Calculated properties

Q: What does r²SCAN give for Ca3MoN4 (Pmn21) (remark: signs depend on the cell's orientation)?
A: The ionic Pockels coefficient r33 is 0.91 pm/V, the ionic Pockels coefficient r13 is -0.79 pm/V, the ionic Pockels coefficient r23 is -0.62 pm/V, the ionic Pockels coefficient r51 is -0.24 pm/V and the ionic Pockels coefficient r42 is 0.11 pm/V.

Q: What does r²SCAN give for Pr₄O₈PCl (Pmn2₁) (remark: signs depend on the cell's orientation)?
A: The ionic Pockels coefficient r42 is 1.59 pm/V, the ionic Pockels coefficient r13 is -0.66 pm/V, the ionic Pockels coefficient r33 is 0.72 pm/V, the ionic Pockels coefficient r51 is -0.46 pm/V and the ionic Pockels coefficient r23 is 0.61 pm/V.

Q: What does r²SCAN and r²SCAN+rVV10 give for GaGeAsSe (P3m1) (remark: signs depend on the cell's orientation)?
A: The ionic Pockels coefficient r33 is -0.45 pm/V, the ionic Pockels coefficient r51 is -0.28 pm/V, the ionic Pockels coefficient r13 is -0.07 pm/V and the ionic Pockels coefficient r22 is 0.18 pm/V.

Q: What does r²SCAN give for AlZnON (Pmc2₁) (remark: signs depend on the cell's orientation)?
A: The ionic Pockels coefficient r33 is 1.39 pm/V, the ionic Pockels coefficient r42 is -0.59 pm/V, the ionic Pockels coefficient r23 is -0.54 pm/V, the ionic Pockels coefficient r13 is -0.37 pm/V and the ionic Pockels coefficient r51 is -0.06 pm/V.

Q: What does r²SCAN and r²SCAN+rVV10 give for CdZnTe2 (Cm) (remark: signs depend on the cell's orientation)?
A: The ionic Pockels coefficient r11 is -0.42 pm/V, the ionic Pockels coefficient r42 is 0.51 pm/V, the ionic Pockels coefficient r23 is 0.25 pm/V, the ionic Pockels coefficient r31 is 0.27 pm/V, the ionic Pockels coefficient r53 is 0.21 pm/V and the ionic Pockels coefficient r33 is -0.22 pm/V.

Task: estimate the r²SCAN and r²SCAN+rVV10 result for ZnCd₄Se₅ (R3m) (remark: signs depend on the cell's orientation).
Answer: ionic Pockels coefficient r33 -0.62 pm/V, ionic Pockels coefficient r22 0.58 pm/V, ionic Pockels coefficient r51 0.42 pm/V and ionic Pockels coefficient r13 0.24 pm/V

Q: What does r²SCAN give for yttrium(III) carbonate (Y₂(CO₃)₃) (I2₁3) (remark: signs depend on the cell's orientation)?
A: The ionic Pockels coefficient r41 is -0.03 pm/V.

Q: What does r²SCAN give for Na5Pr4Ge4O16F (I-4) (remark: signs depend on the cell's orientation)?
A: The ionic Pockels coefficient r63 is 0.73 pm/V, the ionic Pockels coefficient r13 is -0.40 pm/V, the ionic Pockels coefficient r51 is 0.10 pm/V and the ionic Pockels coefficient r41 is 0.24 pm/V.

Q: What does r²SCAN give for dilithium peroxide (Li₂O₂) (P-6m2) (remark: signs depend on the cell's orientation)?
A: The ionic Pockels coefficient r22 is 0.89 pm/V.

Q: What does r²SCAN give for RhSbO₄ (I4₁md) (remark: signs depend on the cell's orientation)?
A: The ionic Pockels coefficient r33 is 0.72 pm/V, the ionic Pockels coefficient r13 is -0.36 pm/V and the ionic Pockels coefficient r51 is 0.14 pm/V.

Task: estimate the r²SCAN and r²SCAN+rVV10 result for Si₂SeS₃ (Cm) (remark: signs depend on the cell's orientation).
Answer: ionic Pockels coefficient r11 0.01 pm/V, ionic Pockels coefficient r33 -0.05 pm/V, ionic Pockels coefficient r13 -0.01 pm/V, ionic Pockels coefficient r23 -0.02 pm/V, ionic Pockels coefficient r53 0.03 pm/V and ionic Pockels coefficient r62 0.00 pm/V

Task: estimate the r²SCAN result for Ga₂MgSiAs₄ (I-42m) (remark: signs depend on the cell's orientation).
Answer: ionic Pockels coefficient r63 -0.74 pm/V and ionic Pockels coefficient r41 -0.83 pm/V

Q: What does r²SCAN give for AlGa₃P₄ (P-43m) (remark: signs depend on the cell's orientation)?
A: The ionic Pockels coefficient r41 is 0.51 pm/V.

Q: What does r²SCAN give for HfSrSi₃O₉ (P-6c2) (remark: signs depend on the cell's orientation)?
A: The ionic Pockels coefficient r22 is -0.74 pm/V.

Q: What does r²SCAN give for ZnSiN2 (I-42d) (remark: signs depend on the cell's orientation)?
A: The ionic Pockels coefficient r41 is 0.22 pm/V.

Q: What does r²SCAN give for IrVGe (F-43m) (remark: signs depend on the cell's orientation)?
A: The ionic Pockels coefficient r41 is -0.63 pm/V.